compound & symmetry & system & theory & result \\
\hline
La3Pt2Al9 & Immm & - & r2SCAN & convex hull distance ΔE_hull 70 meV/atom; crystal binding energy relative to isolated atoms 4.69 eV/atom; DOS at the Fermi level 0.39 per eV per atom; bare Sommerfeld coefficient 12.9 mJ/(mol K²); density 6.10 g/cm3; spin-orbit-corrected formation energy per atom -0.726 eV/atom \\
SrCaPt2Zn & Imm2 & - & r2SCAN & convex hull distance ΔE_hull 11 meV/atom; crystal binding energy relative to isolated atoms 4.23 eV/atom; DOS at the Fermi level 0.43 per eV per atom; bare Sommerfeld coefficient 5.05 mJ/(mol K²); density 8.75 g/cm3; spin-orbit-corrected formation energy per atom -0.852 eV/atom \\
Ru3Co2 & I4/mmm & +2.4% uniaxial strain along [001] & PBEsol+DMFT & electronic specific heat coefficient Cel/T 28.880 mJ/(mol K²) \\
Ba2Pt4AuGe3 & P-4m2 & - & r2SCAN & convex hull distance ΔE_hull 77 meV/atom; crystal binding energy relative to isolated atoms 4.91 eV/atom; DOS at the Fermi level 0.48 per eV per atom; bare Sommerfeld coefficient 11.4 mJ/(mol K²); density 11.44 g/cm3; spin-orbit-corrected formation energy per atom -0.693 eV/atom \\
RuPdGa2 & Cmmm & - & PBEsol+DMFT & electronic specific heat coefficient Cel/T 2.340 mJ/(mol K²) \\
Li2PaPd5 & I4/mmm & - & r2SCAN & convex hull distance ΔE_hull 0.0 meV/atom; crystal binding energy relative to isolated atoms 4.38 eV/atom; DOS at the Fermi level 0.47 per eV per atom; bare Sommerfeld coefficient 8.80 mJ/(mol K²); density 10.47 g/cm3; spin-orbit-corrected formation energy per atom -0.643 eV/atom \\
Y2Zr3Si4 & P21/c & - & r2SCAN, harmonic, at constant volume & harmonic phonon specific heat Cph at 298 K using the r2SCAN functional 203.4 J/(mol K) \\
CmIrO4 & P21/c & - & r2SCAN & convex hull distance ΔE_hull 15 meV/atom; crystal binding energy relative to isolated atoms 5.69 eV/atom; DOS at the Fermi level 0.29 per eV per atom; bare Sommerfeld coefficient 0.83 ×10⁻⁴ k_B/K per atom; density 11.01 g/cm3; total moment μ_tot 5 μB per formula unit \\